When orthorhombic As₂O₃ (space group Fdd2, No. 43) (gap: HSE06, wavelength: 589, thickness: 500) is calculated with an independent-particle absorption spectrum (r²SCAN+D4, shifted to HSE06's gap), the calculated absorption onset relative to the band gap is 0.28 eV, the polarization anisotropy of the absorption onset is 0.15 eV, the absorption coefficient at 589 nm is 0.00 per μm, the theoretical maximum solar cell efficiency for a film 500 nm thick is 0.0 %, the refractive index at 589 nm is 1.86 and the birefringence at a wavelength of 589 nm is 0.117. Experimentally, As2O3 (claudetite, P21/c) has a size of the birefringence of 0.14 (greatest minus least index). Experimentally, As2O3 (phase not stated) has a refractive index of 1.755 (single crystal, at 589 nm).